{"compound": "BiSbSeS3", "space_group": "C2/m", "system": "wavelength: 530, thickness: 500, diameter: 5, bias: 0, gap: HSE06, bands: semilocal", "method": "AMSET (on r²SCAN's bands)", "electron mobility in the photodiode [cm²/Vs]": 18.7, "hole drift mobility in the photodiode [cm²/Vs]": 53.1}
{"compound": "SrLaGaSnO6", "space_group": "P21", "system": "wavelength: 248, thickness: 2000, diameter: 50, bias: 3, gap: HSE06, bands: semilocal", "method": "AMSET (on r²SCAN's bands)", "electron mobility in the photodiode [cm²/Vs]": 75.6, "hole drift mobility in the photodiode [cm²/Vs]": 5.3}